Q: What does the study of adsorption in HSE06+D4 (starting from r2SCAN's structures) give for a (10-1) slab of C2 Nb2 V1 (space group C2/c, #15)?
A: The adsorption energy of O by HSE06+D4 is -2.349 eV.